compound & space group & functional & remark & magnetic moment [μB/formula unit] \\
\hline
rhombohedral MgBe$_{2}$S$_{3}$ & R3m & r2SCAN+rVV10 & - & 0.00 \\
orthorhombic BaY$_{2}$MgO$_{5}$ & Immm & r²SCAN & - & 0.00 \\
monoclinic Ba$_{2}$V$_{2}$O$_{7}$ (barium pyrovanadate) & C2/m & r2SCANh & - & 0.00 \\
chalcopyrite AgFeSe$_{2}$ & - & vdW-DF2 & in its own antiferromagnetic order & 0.00 \\
orthorhombic Cd$_{2}$BeO$_{3}$ & Cmc2$_{1}$ & HSE06 & - & 0.00 \\
hexagonal MoRh$_{3}$Co$_{2}$ & P$\bar{6}$m2 & r²SCAN & another spin order may be lower & 4.82 \\
Pr3BiO6 & R-3 & HSE06 & 4f moments left out & 0.00 \\
orthorhombic Co$_{5}$Ga$_{3}$ & Pbam & r²SCAN & the magnetic order is undecided & 6.99 \\